Computed values

Q: What does r2SCAN give for DyGa$_3$ (space group R-3m)?
A: The conventional cell volume (hexagonal axes, 48 atoms) is 906.7 Å³.

Task: estimate the r2SCAN result for WNiB2 (space group Pnma).
Answer: conventional cell volume (Z = 4) 145.3 Å³

Q: What does HSE06 give for CaLaPd$_2$Sb$_2$ (space group P-3m1)?
A: The conventional cell volume (Z = 1) is 149.8 Å³ and the volume per atom is 24.96 Å³.

Task: estimate the r2SCAN+U+rVV10 result for Zn2MnSnO6 (space group R-3m).
Answer: conventional cell volume (hexagonal axes) 348.0 Å³ and number of formula units Z 3

Task: estimate the r2SCAN result for MoRh$_6$Pt (space group P4/mmm).
Answer: conventional cell volume (8 atoms) 112.7 Å³ and volume per atom 14.09 Å³

Task: estimate the r2SCAN result for Tl$_3$TaTe$_4$ (space group I-43m).
Answer: conventional cell volume (Z = 2) 593.9 Å³

Q: What does PBEsol give for EuCdZnP$_2$ (space group P3m1)?
A: The conventional cell volume (5 atoms) is 102.6 Å³.

Task: estimate the optB86b-vdW result for Nb$_3$In (space group Cmmm).
Answer: conventional cell volume 150.7 Å³ and number of atoms in the cell 8

Q: What does PET-OMat-S (machine-learned potential) give for double perovskite Ba$_2$FeWO$_6$ (space group Fm-3m)?
A: The conventional cell volume is 568.3 Å³, the number of atoms in the cell is 40 and the volume per atom is 14.21 Å³.

Q: What does HSE06 give for BaLuO$_2$Cl (space group Cmcm)?
A: The conventional cell volume (Z = 4) is 398.0 Å³.

Task: estimate the PBEsol result for WMoPtAl (space group F-43m).
Answer: conventional cell volume (16 atoms) 240.0 Å³ and volume per atom 15.00 Å³

Q: What does r2SCAN give for NaPb$_3$S$_4$ (space group Pm-3m)?
A: The conventional cell volume (Z = 1) is 197.0 Å³.

Task: estimate the HSE06 result for Lu$_2$WO$_6$ (space group C2/c).
Answer: conventional cell volume 447.1 Å³ and number of formula units Z 4

Q: What does r2SCAN give for AlGaP2O8 (space group C2)?
A: The conventional cell volume (24 atoms) is 342.4 Å³ and the volume per atom is 14.27 Å³.

Q: What does PBEsol give for orthorhombic palladium monogermanide?
A: The conventional cell volume (8 atoms) is 126.6 Å³.

Task: estimate the PBE result for Hg3Bi2 (space group Pn-3m).
Answer: conventional cell volume (10 atoms) 360.3 Å³

Task: estimate the HSE06 result for Al$_3$InGa$_2$As$_2$P$_4$ (space group C2).
Answer: conventional cell volume 529.2 Å³ and number of formula units Z 2

Q: What does BEEF-vdW give for InGaAl2Sb3As (space group Cm)?
A: The conventional cell volume is 483.7 Å³ and the number of atoms in the cell is 16.

Task: estimate the PBEsol result for BaSrLaHfO$_6$ (space group Cm).
Answer: conventional cell volume (20 atoms) 316.5 Å³

Q: What does r2SCAN give for 3R-cuprous aluminate?
A: The conventional cell volume (hexagonal axes, Z = 3) is 118.8 Å³.

Task: estimate the PBEsol result for Zr$_6$NbRh$_5$ (space group Immm).
Answer: conventional cell volume (Z = 2) 418.7 Å³

Task: estimate the r2SCAN result for SrHgTi$_2$O$_6$ (space group C2/c).
Answer: conventional cell volume 613.2 Å³ and number of formula units Z 4

Q: What does optB86b-vdW give for CTe2 (space group P42/mnm)?
A: The conventional cell volume (6 atoms) is 208.6 Å³ and the volume per atom is 34.76 Å³.

Task: estimate the r2SCAN+rVV10 result for (H$_3$O)AsF$_6$ (space group P-1).
Answer: conventional cell volume (Z = 2) 212.5 Å³